Calculated properties

At the r2SCAN+U with independent particles and r2SCAN+U's gap level, TiV2O4 (Fd-3m) shows a high-frequency dielectric constant ε_∞ in the independent-particle approximation of 7.11, an optical absorption coefficient α at 589 nm of 20.22 per μm and a theoretical maximum solar cell efficiency for a film 30 nm thick of 17.82 %.